Calculated properties

We ran HSE06 on H in an interstitial position in monoclinic InGa2Te3 (C2/m, No. 12) and found that its (+/-) charge transition level above the VBM is 1.06 eV and its (+/-) charge transition level below the CBM is 0.56 eV.